Simulation summary

tetragonal Pd₅AuIn₄ (space group P4/mmm); r2SCAN meta-GGA; mean Bader charge (Pd): -0.48 e; mean Bader charge (Au): -0.26 e; mean Bader charge (In): 0.66 e
orthorhombic Mg₂MnO₄ (space group Cmmm); r2SCAN+SOC; magnetic anisotropy constant: 0.12 MJ/m³; magnetic anisotropy energy: 0.053 meV per magnetic atom
tetragonal Sc₂RhSn (space group P4/mmm); r2SCAN meta-GGA; shear modulus: 34.0 GPa; Young's modulus: 91.3 GPa; Poisson ratio: 0.34; density: 6.59 g/cm³; hydrostatic bulk modulus: 97.4 GPa; universal anisotropy index: 0.34
tetragonal MgRu₃Si₂ (space group P4/mmm); r2SCAN meta-GGA; elastic constant (C11): 381 GPa; elastic constant (C12): 147 GPa; elastic constant (C13): 115 GPa; elastic constant (C33): 292 GPa; elastic constant (C44): 93.6 GPa; elastic constant (C66): 102 GPa
Y7Co6Al7 (space group P4/mbm); r2SCAN meta-GGA; states at the Fermi level per eV per atom of its element (Y 4d): 0.49; states at the Fermi level per eV per atom of its element (Co 3d): 0.55; states at the Fermi level per eV per atom of its element (Al 3p): 0.22
tetragonal Cr₅B₃ (space group I4/mcm); r2SCAN meta-GGA; calculated band gap: 0.00 eV; vs lab value: band gap = 0 eV (metallic, no gap)
trigonal CrRu₃Si₂ (space group P3̄m1); r2SCAN meta-GGA; largest atomic moment: 2.35 μB; magnetisation: 0.00 T; lead of parallel spins over the best other order: -72 meV per magnetic atom
tetragonal Sc₃Ru₂In (space group P4/mmm); r2SCAN meta-GGA; shear modulus: 54.5 GPa; Young's modulus: 141 GPa; Poisson ratio: 0.29; density: 6.84 g/cm³; hydrostatic bulk modulus: 111 GPa; universal anisotropy index: 0.34
PrLuO3 (space group Pnma); r2SCAN meta-GGA; rms displacement at 298 K (O, a): 0.086 Å; rms displacement at 298 K (O, b): 0.100 Å; rms displacement at 298 K (O, c): 0.088 Å
monoclinic K₂ZrGe₂O₆ (space group C2/m); r2SCAN meta-GGA; field gradient Vzz (K): -0.92 ×10²¹ V/m²; field gradient's asymmetry (K): 0.35; quadrupole coupling size (K): 1.34 MHz; highest NQR line (K): 0.686 MHz; field gradient Vzz (Zr): 2.04 ×10²¹ V/m²; field gradient's asymmetry (Zr): 0.67
tetragonal zinc telluride (space group P4₂/mnm), +4.5% shear strain between [110] and [001]; r2SCAN meta-GGA; median energy of the optical transitions: 4.719 eV; energy relative to the unstrained cell: 3.626 meV/atom; shear stress: 0.873 GPa
rhombohedral germanium monophosphide (space group R3̄m); HSE06 hybrid DFT; calculated layer band gap: 2.07 eV
monoclinic Mg₃ZnS₃Te (space group Pm); r2SCAN+rVV10; formation energy: -1.37 eV per atom
rhombohedral In₂VBr₆ (space group R3); r2SCAN+U+rVV10; electron effective mass: 5.90 electron masses
orthorhombic ScZn₂Al (space group Ama2); r2SCAN meta-GGA; width of hyperbolic range: 0.00 eV; mean interband ε2 from 800 to 2500 nm: 40
monoclinic neodymium pyrosilicate (space group P2₁/c); r2SCAN meta-GGA; elastic constant (C46): 18.5 GPa
triclinic C₂₂H₁₆F₆O₂S₂ (space group P1̄); r2SCAN+rVV10; energy above hull: 257 meV/atom; cohesive energy: 5.02 eV/atom; density: 1.65 g/cm³
AgBiSeS (space group P63mc); r2SCAN+SOC (remark: The undoped crystal's own electrons and holes change the coefficient by 10 μV/K or more up to 10¹⁹ per cm³ at 600 K and up to 10²⁰ at 900 K, and the second set's often at heavier doping and lower temperature too. Those values, of which some even have their sign reversed, hang on the gap, and on giving electrons and holes the same relaxation time. r2SCAN usually makes a gap too narrow. HSE06 gives these bands a gap of 0.85 eV); undoped Seebeck coefficient (600 K): -336 μV/K; undoped Seebeck coefficient (900 K): -209 μV/K
monoclinic Eu₂Mg(BO₃)₂ (space group C2/m); r2SCAN meta-GGA; magnetisation: 1.32 T
Mn2Ir (space group I4/mmm); r2SCAN meta-GGA; largest atomic moment: 3.71 μB; magnetisation: 0.00 T; size of the spin polarisation at Fermi level: 0.00 %; lead of parallel spins over the best other order: -348 meV per magnetic atom
Li8Ce7Ge10 (space group Cmmm); r2SCAN meta-GGA; cohesive energy: 3.90 eV/atom; density: 5.65 g/cm³
Fe5Sn7 (space group I4mm); r2SCAN meta-GGA; electrons per atom (filled shells, Fe 3d): 6.8; band centre from the Fermi level (filled shells, Fe 3d): -2.77 eV; electrons per atom (filled shells, Sn 5s): 1.5; band centre from the Fermi level (filled shells, Sn 5s): -7.54 eV; electrons per atom (filled shells, Sn 5p): 2.7; band centre from the Fermi level (filled shells, Sn 5p): -3.68 eV
monoclinic zirconium(IV) oxide, Sr–Si defect pair (Sr_Zr–Si_Zr); PBE0 (remark: the host may rearrange around Si_Zr–Sr_Zr(0); a level of Si_Zr–Sr_Zr may be missing); transition level above valence band (0/-2): 1.98 eV
tetragonal CaY₂Zn₂ (space group P4/mbm); r2SCAN meta-GGA; absorption of a small sphere in water (400 to 700 nm): 37 μm²/μm³; absorption of a small sphere in water (700 to 1350 nm): 5.9 μm²/μm³